Computed values

We ran r²SCAN+rVV10 on lithium zinc germanate [No. 7] and found that its cell volume V (16 atoms) is 170.6 Å³.
When ζ-Ta4C3 is calculated with r²SCAN, the cell volume V (hexagonal axes, Z = 3) is 257.9 Å³.
When InTaS2 [P-6m2] is calculated with r²SCAN+rVV10, the conventional cell volume is 82.12 Å³, the number of atoms in the cell is 4 and the volume per atom is 20.53 Å³.
We ran r²SCAN+rVV10 on KVAs [P4/nmm] and found that its unit-cell volume is 147.2 Å³ and its number of atoms in the cell is 6.